* Sc2FeCo5B2 (P4/mbm): r2SCAN largest atomic moment 3.10 μB, magnetisation 0.52 T, size of the spin polarisation at Fermi level 28 %, lead of parallel spins over the best other order 14 meV per magnetic atom
* Na5P3O10 (pentasodium triphosphate) (#15): r2SCAN elastic constant (C11) 77.1 GPa, elastic constant (C12) 37.8 GPa, elastic constant (C13) 30.7 GPa, elastic constant (C22) 76.7 GPa, elastic constant (C23) 22.2 GPa, elastic constant (C33) 109 GPa
* BaPt3Au2 (#191): r2SCAN (remark: metallic, and in good metals electrons carry most of the heat) bulk over shear modulus 2.54, longitudinal sound speed 3.72 km/s, transverse sound speed 1.89 km/s, mean sound speed 2.12 km/s, Debye temperature 231 K, minimum lattice thermal conductivity 0.56 W/(m K)
* ZrMo2 (111) with a scandium diboride (0001) overlayer: r2SCAN+rVV10 work of separation 8.01 J/m², shortest distance across 2.37 Å, contact potential 2.30 eV
* Y2Mn12P7 (P-6): r2SCAN largest spin moment within a sphere 3.74 μB
* Cu2O (red copper oxide) (#224), N incorporated on the O sublattice next to an O vacancy (N_{O}–V_{O}): HSE06 net spin moment (charge 0) 1 μB, net spin moment (charge -1) 0 μB
* Ba2Hf3O8 (#12), Hf self-interstitial (Hf_{i}): r2SCAN with HSE06 band edges (remark: further charges may be stable) zero phonon line (hole capture at charge +3) 3.95 eV, relaxation energy (hole capture at charge +3) 0.91 eV, mean phonon energy (hole capture at charge +3) 63 meV, lower bound on the Huang Rhys factor (hole capture at charge +3) 14.5, classical barrier to nonradiative capture (hole capture at charge +3) 2.53 eV, emission peak if radiative (hole capture at charge +3) 3.04 eV
* K2CuBr3 (Pnma): r2SCAN+rVV10 volume 29 Å³/atom
* amorphous W–Y–Al–P (51 at.% W, 20 at.% Y, 12 at.% Al and 17 at.% P): r2SCAN (remark: a learned potential made the glass; the alloy has partly unmixed) harmonic heat capacity (100 K) 0.129 J/(g K), harmonic heat capacity (150 K) 0.161 J/(g K), harmonic heat capacity (200 K) 0.178 J/(g K), harmonic heat capacity (250 K) 0.187 J/(g K), harmonic heat capacity (300 K) 0.193 J/(g K), harmonic heat capacity (400 K) 0.199 J/(g K)
* Mg4TeSe2S (#115), S antisite on the Se site (S_{Se}), in the growth environment that most promotes this defect: r2SCAN+rVV10 with HSE06 band edges formation energy with Fermi level at valence band top (charge +1) 0.13 eV, formation energy with Fermi level at valence band top (charge 0) 0.17 eV, formation energy with Fermi level at valence band top (charge -1) 3.78 eV
* Hf3C2 (#127): r2SCAN density 13.68 g/cm³, mean distance to the nearest neighbour 2.361 Å, lattice constant a 6.420 Å, lattice constant c 3.296 Å, mean distance from the C site to its first shell of neighbours 2.346 Å
* SrMg3Ga2 (C2/m): r2SCAN shear modulus 27.1 GPa, Young's modulus 66.9 GPa, Poisson ratio 0.23, density 3.44 g/cm³, hydrostatic bulk modulus 41.6 GPa, universal anisotropy index 0.45